DFT results

Q: What does BSE on r²SCAN give for monoclinic LiSO₃F (#12)?
A: The F K-edge XLD is 9.57 Mb and the energy of the first F K-edge peak below the conduction band minimum (BSE) is 5.2 eV.